DFT results

formula, space group, functional, result
monoclinic Ag1 Ir1 Sr3, C2/m, r2SCAN, unit cell volume 695.4 Å³; number of formula units Z 4
cubic B4 Nb1 Ta3, Pm-3m, PBEsol, unit cell volume 95.18 Å³; number of formula units Z 1
tetragonal Ba1 Co1 Nd2 S5, I4/mcm, r2SCAN, unit cell volume (36 atoms) 839.9 Å³
K2NiF4-type Rb2MgF4, I4/mmm, PBEsol, unit cell volume 224.9 Å³; number of formula units Z 2; volume per atom 16.06 Å³
LiFe5S8, P-42m, r2SCAN, unit cell volume (14 atoms) 292.3 Å³; volume per atom 20.88 Å³
Ba4CdS5, I4/m, r2SCAN, unit cell volume (20 atoms) 611.4 Å³
hexagonal Al5 Ba1, P6/mmm, LDA, unit cell volume (Z = 1) 130.8 Å³
trigonal Al9 Ga3 N2, P-3m1, HSE06, unit cell volume 220.4 Å³; number of formula units Z 1
SnPbGe2Se4, Pm, rVV10, unit cell volume (Z = 1) 216.5 Å³
tetragonal Fe3 La1 Ta2, P4/mmm, r2SCAN+rVV10, unit cell volume (6 atoms) 95.21 Å³
monoclinic Al1 Ga3 N2 P2, Pm, MACE-MPA-0 (machine-learned potential), unit cell volume 124.0 Å³; number of atoms in the cell 8
hexagonal La1 Li1 Sb1, P-6m2, r2SCAN+rVV10, unit cell volume (Z = 1) 78.21 Å³